Calculated properties

formula	symmetry	theory	result
Sr3Au2O4	C2/m, #12	r²SCAN	volume of the unit cell 645.8 Å³; number of formula units Z 4
Pd3In7	Im-3m, #229	r²SCAN	volume of the unit cell (Z = 4) 858.0 Å³
barium selenite	P21/m, #11	PET-OMAD-S (machine-learned potential)	unit cell volume (Z = 2) 171.4 Å³
bismuth triiodide	P-3m1, #164	GGA-PBE	volume of the conventional unit cell (4 atoms) 177.0 Å³
TiPdSn	P63/mmc	LAK	conventional cell volume (6 atoms) 109.9 Å³
AuBi	P63/mmc, #194	r²SCAN	unit cell volume 102.6 Å³; number of atoms in the cell 4; volume per atom 25.64 Å³
Na4ZnO3	C2/m, #12	r²SCAN	unit cell volume (32 atoms) 445.8 Å³
Zn4SSe2Te	Cm	PET-OMAD-S (machine-learned potential)	volume of the unit cell 365.2 Å³; number of atoms in the cell 16